Calculated properties

At the HSE06 with spin–orbit coupling level, HgCd$_{2}$O$_{3}$ in Imm2, orthorhombic shows an intrinsic carrier concentration n$_{i}$ at T = 300 K of 2.7e+16 per cm³, an intrinsic carrier concentration n$_{i}$ at T = 600 K of 1.4e+18 per cm³ and an intrinsic carrier concentration n$_{i}$ at T = 900 K of 6.9e+18 per cm³.
At the r2SCAN level, Co$_{3}$Ga$_{2}$Ge in Cmmm, orthorhombic shows a Co 3d orbital occupancy per atom of 8.0, a Co 3d-band center vs. E$_{F}$ (occupied states) of -1.88 eV, a Ga 4s orbital occupancy per atom of 1.0, a Ga 4s-band center vs. E$_{F}$ (occupied states) of -7.95 eV, a Ga 4p orbital occupancy per atom of 2.4 and a Ga 4p-band center vs. E$_{F}$ (occupied states) of -4.80 eV.
At the r2SCAN+rVV10 level, Co3IrSe8 in C2/m shows an absorption cross section per unit volume of a small sphere in water from 400 to 700 nm of 18 μm²/μm³ and an absorption cross section per unit volume of a small sphere in water from 700 to 1350 nm of 7.3 μm²/μm³.
According to r2SCAN, La$_{2}$NiAuC in P4/mmm, tetragonal has an Au 5d orbital occupancy per atom of 9.6, an Au 5d-band center vs. E$_{F}$ (occupied states) of -5.00 eV, a C 2p orbital occupancy per atom of 3.3 and a C 2p-band center vs. E$_{F}$ (occupied states) of -3.14 eV.
According to r2SCAN+rVV10 with HSE06 band edges, the baddeleyite-type HfO$_{2}$ (001)/NiAl (110) interface has an electron Schottky barrier of 1.65 eV.
At the r2SCAN level, NaYb2OsO6 in Pmn21 shows an E above hull of 22 meV/atom, a cohesive energy (E$_{coh}$) of 5.46 eV per atom, a crystallographic density D$_{x}$ of 8.18 g cm⁻³ and a formation enthalpy with spin-orbit coupling of -2.457 eV per atom.
According to r2SCAN+U, Li$_{4}$MnHfO$_{6}$ in C2, monoclinic has a Mn-site V$_{zz}$ of -0.59 ×10²¹ V/m², a Mn quadrupolar asymmetry parameter η$_{Q}$ of 0.64, a magnitude of e²qQ/h at the Mn site of 4.74 MHz, a frequency of the uppermost Mn NQR line of 1.33 MHz, a Hf-site V$_{zz}$ of 14.1 ×10²¹ V/m² and a Hf quadrupolar asymmetry parameter η$_{Q}$ of 0.09.
According to r2SCAN+rVV10, OsBrCl3 in P21/c has a heat of formation of -0.51 eV per atom.